DFT results

Pr3Cu4Sn4 (Immm); DFT-r2SCAN; E$_{form}$ -0.58 eV per atom